Simulation summary

DFT (r2SCAN) predicts that tetragonal Hf<sub>2</sub>Ta<sub>3</sub>C<sub>5</sub> (I4/mmm, No. 139) has a shear modulus of 222 GPa and a Young's modulus of 534 GPa. PET-OMAD-S (machine-learned potential) gives tetragonal CsRbCu<sub>2</sub>Hf<sub>2</sub>N<sub>4</sub> (I-42m, No. 121) (under biaxial strain of +1.5% in the (001) plane, other dimensions fixed) an energy relative to the unstrained cell of 6.009 meV/atom and a mean in-plane stress, positive in tension of 3.397 GPa. PBEsol against the same structure gives tetragonal Ba<sub>2</sub>CrPaO<sub>6</sub> (P4/mbm, No. 127) (compare: structure) an energy in PBEsol above the lower structure in its try's report of 43 meV per atom. DFT (r2SCAN) predicts that cubic Lu<sub>2</sub>RuZn (Fm-3m, No. 225) has a volume of 19.2 Å³/atom. r2SCAN+rVV10 gives tetragonal AgInGeS₄ (I4̄, No. 82) a density of 4.16 g/cm³ and a cohesive energy of 3.66 eV/atom. DFT (r2SCAN) gives Pt2ZrIn (P63/mmc) a density of 13.21 g/cm³, an energy above competing phases of 10 meV/atom, a cohesive energy of 5.82 eV/atom and a states at Fermi level of 0.52 per eV per atom. DFT (PBE) predicts that tetragonal LaFe<sub>2</sub>Si<sub>2</sub> (I4/mmm, No. 139) has a resistivity times mean free path, ρλ (along c) of 9.118 10⁻¹⁶ Ω m². DFT (PBEsol) predicts that tetragonal RuWN (P4/nmm, No. 129) (remark: without LO-TO splitting) has a highest zone-center phonon frequency of 639 cm-1.